Q: What does r²SCAN+rVV10 give for triclinic CAs2O5 [P1, no. 1]?
A: The bulk modulus is 30 GPa.

Q: What does HSE03+SOC give for hexagonal SrPdP [P63/mmc, no. 194]?
A: The wavenumber of the lowest-lying optical phonon at the Brillouin zone centre (negative if imaginary) is 72.87 1/cm.

Task: estimate the r2SCAN meta-GGA result for orthorhombic LaRh2O5 [Pnma, no. 62].
Answer: volume magnetization μ0M 0.12 T and spin polarization of the density of states at the Fermi level -89 %

Q: What does DFT (PBEsol) give for an Ir-on-Si substitution (Ir_Si) (site 2 of 5) in 15R-SiC (1-in-20 replacement) (remark: doubtful)?
A: The total magnetization of the cell is 0.219 μ_B and the largest single-site spin moment (m_max) is 0.060 μ_B.